Simulation summary

1. Hf3SnO8 (space group P2), interstitial Hf, in the growth that favours it most: r2SCAN with HSE06 band edges (remark: further charges may be stable) defect formation energy of the +3 charge state for E_F at the valence band edge -4.46 eV, defect formation energy of the +2 charge state for E_F at the valence band edge -1.70 eV